B33 HfNi (space group Cmcm), (010) surface; DFT-r2SCAN (remark: on (010), with the saddle 0.43 eV below the gas); kinetic barrier to dissociative adsorption of NH3 gas with the r2SCAN meta-GGA: 0.00 eV
HfCu6Ga6 (space group Immm), (101) surface; DFT-r2SCAN (remark: on the HfCu2Ga2 side of (101), with the saddle 0.40 eV below the gas); kinetic barrier to dissociative adsorption of NH3 gas with the r2SCAN meta-GGA: 0.00 eV